Within HSE06, a S_F center in Ba3 F10 Hf1 [Cmcm, No. 63] (Wyckoff position 8g (0.16, 0.6, 0.25)) (remark: further charges may be stable) is found to have a (0/-1) charge transition level above the VBM of 4.39 eV and a (0/-1) charge transition level below the CBM of 4.56 eV. Within DD-RSH-CAM, a Ge_Al center in TiSi2-type RuAl₂ is found to have a (+1/0) charge transition level above the VBM of 0.35 eV and a (+1/0) charge transition level below the CBM of 0.01 eV. A F_S center in HP3-silicon disulfide was studied in DD-RSH-CAM, where its (-2/-3) charge transition level above the VBM equals 4.89 eV and its (-2/-3) charge transition level below the CBM equals 0.01 eV. Within HSE06, a Scᵢ center in scandium vanadate (ScVO₄) [Cmcm, No. 63] is found to have a (+3/+2) charge transition level above the VBM of 2.73 eV, a (+3/+2) charge transition level below the CBM of 1.90 eV, a (+2/+1) charge transition level above the VBM of 3.05 eV and a (+2/+1) charge transition level below the CBM of 1.57 eV.